Computed values

formula  symmetry  case  method  constant-volume heat capacity [MJ/(m³ K)]
SrCu2(BO3)2  #121  at T = 300 K  r2SCAN  2.26
Y2Mo3O12 (yttrium molybdenum oxide)  #32  at T = 300 K  r2SCAN  1.86
Ce2(CN2)NCl  #65  at T = 600 K  r2SCAN  2.12